Simulation summary

Ag<sub>2</sub>Bi in Fd-3m by DFT-r2SCAN → nearest neighbours (Ag–Ag) 2.84 Å, nearest neighbours (Ag–Bi) 3.33 Å
La6LuScO2 in Fm-3m, +0.5% biaxial strain in the (001) plane by DFT-HSE06 → computed band gap 0.0 eV
Sc<sub>2</sub>Ti<sub>2</sub>O<sub>7</sub> in C2/m by DFT-r2SCAN → isochoric specific heat at 298 K 0.682 J/(g K)
Cs<sub>2</sub>ThUS<sub>6</sub> in Fm-3m by r²SCAN+rVV10 → cohesive energy 4.98 eV/atom, density 5.17 g/cm³, formation energy with spin-orbit coupling -1.753 eV/atom